SnSi7N10 (Pc); r2SCAN; distance to the next valence band: 0.17 eV
I4/mmm TiAl3(112) on R3m NiS(11-20); r2SCAN+rVV10; work of separation: 2.63 J/m²; shortest distance across: 2.25 Å; contact potential: -1.50 eV